Simulation summary

AgCuGa₂ [I4/mmm] was studied in r²SCAN, where its unit cell volume equals 122.2 Å³ and its number of formula units Z equals 2.
beta-Cu₃Sb was studied in r²SCAN, where its unit cell volume (Z = 4) equals 234.9 Å³ and its volume per atom equals 14.68 Å³.
TaRh₃Co₃Al [Amm2] was studied in HSE, where its unit cell volume equals 202.8 Å³ and its number of formula units Z equals 2.
Sr₂₁La₆O₂₆ [P1] was studied in r²SCAN, where its unit cell volume (Z = 1) equals 933.3 Å³.
Nb₅V [C2/m] was studied in PET-MAD-S 1.6 (machine-learned potential), where its unit cell volume equals 209.8 Å³ and its number of atoms in the cell equals 12.
Within GGA-PBEsol, Sc₃Ga₂AlN₆ [Cm] is found to have a unit cell volume (Z = 2) of 297.8 Å³.
Within PBEsol+D3(BJ), BSeF [Amm2] is found to have a unit cell volume (6 atoms) of 111.6 Å³ and a volume per atom of 18.59 Å³.
Within r²SCAN, PbZr₂O₆ [Pc] is found to have a unit cell volume of 439.6 Å³, a number of atoms in the cell of 36 and a volume per atom of 12.21 Å³.
Within r²SCAN, LiZn₃PN₄ [P4̄3m] is found to have a unit cell volume (9 atoms) of 89.01 Å³.
Within PET-MAD-S 1.6 (machine-learned potential), GaIn₂PAs₂ [I4̄m2] is found to have a unit cell volume (12 atoms) of 307.5 Å³.
Within r²SCAN, Mg₂Pt₂Zn₃ [C2/m] is found to have a unit cell volume (Z = 2) of 210.8 Å³.
Within GGA-PBE, ZnHgTe2 [P4/mmm] is found to have a unit cell volume of 106.8 Å³ and a number of atoms in the cell of 4.
Within HSE, TlBiTi2O6 [R3m] is found to have a unit cell volume (hexagonal axes, Z = 3) of 390.9 Å³.
Within r²SCAN, HoFe₂Al [R3̄m] is found to have a unit cell volume (hexagonal axes, Z = 9) of 581.8 Å³ and a volume per atom of 16.16 Å³.
Within HSE, Al₄CN₂O [I4̄2m] is found to have a unit cell volume (Z = 2) of 172.2 Å³.
Within rev-vdW-DF2, TaNb₂MoS₈ [P6̄m2] is found to have a unit cell volume of 227.8 Å³ and a number of atoms in the cell of 12.
CsPr5Ru9Ir3Si10Sb2 [Pmm2] was studied in r²SCAN, where its unit cell volume equals 577.5 Å³ and its number of atoms in the cell equals 30.
Within r²SCAN+rVV10, kesterite-type Cu₂MgSnS₄ is found to have a unit cell volume of 325.6 Å³ and a number of formula units Z of 2.
Within r²SCAN+D3(BJ), Ba₂CaBiO₆ [R3̄] is found to have a unit cell volume (hexagonal axes, 30 atoms) of 479.2 Å³.
CoNi₃AgCd₃ [P4mm] was studied in GGA-PBE, where its unit cell volume (8 atoms) equals 123.9 Å³.
Within N12, HfCu₂ [P6/mmm] is found to have a unit cell volume of 44.14 Å³, a number of formula units Z of 1 and a volume per atom of 14.71 Å³.
Within GGA-PBE, Ca₂Ge [Pnma] is found to have a unit cell volume of 337.8 Å³ and a number of formula units Z of 4.
NiAgCu2 [P2/m] was studied in BLYP, where its unit cell volume equals 56.20 Å³ and its number of formula units Z equals 1.
Within HSE06+D3(BJ), NOF [P2₁2₁2₁] (remark: doubtful: it relaxed to a cell whose proportions differ from the given one's by over 8%) is found to have a unit cell volume of 198.4 Å³ and a number of formula units Z of 4.
Within r²SCAN, Hf₂ZrO₆ [P3̄m1] is found to have a unit cell volume (Z = 1) of 96.76 Å³.
MgBiSbF₁₂ [P1] was studied in HSE06+D3(BJ), where its unit cell volume (Z = 1) equals 205.8 Å³.
Ga₂AlAs₂Sb [I4̄m2] was studied in optB88-vdW, where its unit cell volume equals 313.2 Å³ and its number of atoms in the cell equals 12.
Within HSE, Sc₅Hf₃O₈ [R3̄m] is found to have a unit cell volume (hexagonal axes, 48 atoms) of 545.6 Å³.
Within OFR2, cubic Laves phase LuAl₂ [Fd3̄m] is found to have a unit cell volume (Z = 8) of 450.7 Å³ and a volume per atom of 18.78 Å³.
Zr₂AgCu [P4mm] was studied in MS-PBEl, where its unit cell volume (4 atoms) equals 74.69 Å³.
Within HSEsol, ordered Ba₀.₈₇₅Ca₀.₁₂₅As₂S₄ [P1] is found to have a unit cell volume of 1454 Å³ and a number of atoms in the cell of 56.
Na3LuCl6 [R-3] was studied in PET-OMAD-S+D3(BJ) (machine-learned potential), where its unit cell volume (hexagonal axes) equals 731.8 Å³ and its number of formula units Z equals 3.